At the PET-OMat-S (machine-learned potential) level, C40 TaGe₂ shows a unit cell volume of 148.2 Å³ and a number of atoms in the cell of 9.
At the DFT (r2SCAN) level, CaCo₆Sb₄ (P-6m2) shows a unit cell volume of 180.7 Å³, a number of atoms in the cell of 11 and a volume per atom of 16.43 Å³.
According to MACE-MPA-0 (machine-learned potential), MnAl₆Pb₂ (P-62m) (remark: doubtful: it relaxed to a cell whose proportions differ from the given one's by over 8%) has a cell volume of 176.4 Å³, a number of atoms in the cell of 9 and a volume per atom of 19.60 Å³.
According to hybrid DFT (HSE06), Ca₆GeO₈ (Fm-3m) has a unit cell volume of 835.4 Å³ and a number of atoms in the cell of 60.